Computed values

Formula & Space group & Functional & Photon energy at which the direct absorption coefficient reaches 1 μm⁻¹ [eV] & Calculated onset energy in excess of the band gap Eg [eV] & Photon energy at which the direct absorption coefficient reaches 10 μm⁻¹ [eV] & α_direct at λ = 589 nm [per μm] & Limiting efficiency of a 0.5-micrometre-thick solar cell based on the direct absorption spectrum [%] \\
\hline
Sc2(SO3)3 & P63/m & r²SCAN shifted to the HSE06 gap & 5.31 & 0.21 & 5.95 & 0.00 & 0.0 \\
β-NaAlO2 & - & r²SCAN shifted to the HSE06 gap & 6.38 & 0.70 & 6.79 & 0.00 & 0.0 \\
TlNpO4 & C2/c & r²SCAN shifted to the HSE06 gap & 3.16 & 0.14 & 3.61 & 0.00 & 2.6 \\
K2AmF6 & Immm & r²SCAN shifted to the HSE06 gap & 5.15 & 1.54 & 5.94 & 0.00 & 0.0 \\
NaPb2BiBr8 & P2/m & r²SCAN+rVV10 shifted to the HSE06 gap & 3.47 & 0.30 & 3.63 & 0.00 & 1.3 \\
Cs3LiMg2Cl8 & P-3m1 & r²SCAN+rVV10 shifted to the HSE06 gap & 6.71 & 0.09 & 7.58 & 0.00 & 0.0 \\
FrZnCmS3 & Cmcm & r²SCAN+rVV10 shifted to the HSE06 gap & 3.68 & 0.09 & 3.89 & 0.00 & 0.7 \\
KPaO2Se & P4mm & r²SCAN shifted to the HSE06 gap with spin–orbit coupling & 3.24 & 0.66 & 3.44 & 0.00 & 2.2 \\
InCrMo2O8 & P-3m1 & r²SCAN+U shifted to the HSE06 gap & 3.59 & 0.12 & 4.07 & 0.00 & 0.9 \\
YOF & Pnma & r²SCAN shifted to the HSE06 gap & 6.97 & 0.32 & 7.30 & 0.00 & 0.0 \\
CuZn2WO6 & P21/c & r²SCAN shifted to the HSE06 gap & 3.38 & 0.01 & 3.40 & 0.00 & 1.8 \\
C17H18N2OS & P-1 & r²SCAN+rVV10 shifted to the HSE06 gap & 4.01 & 0.19 & 4.29 & 0.00 & 0.0 \\